DFT results

DFT-r2SCAN run on Pt3Ca2 [R-3m, rhombohedral] finished: volume of the conventional unit cell (hexagonal axes) = 315.0 Å³, number of atoms in the cell = 15, volume per atom = 21.00 Å³
PET-MAD-S 1.6 (machine-learned potential) run on magnesium tin nitride [R3m, rhombohedral] finished: volume of the conventional unit cell (hexagonal axes, 12 atoms) = 169.3 Å³
AM05 run on CuTlO2 [P63/mmc, hexagonal] finished: volume of the conventional unit cell (8 atoms) = 123.1 Å³
MACE-MPA-0 (machine-learned potential) run on ZrSiO [P4/nmm, tetragonal] finished: volume of the conventional unit cell = 80.08 Å³, number of atoms in the cell = 6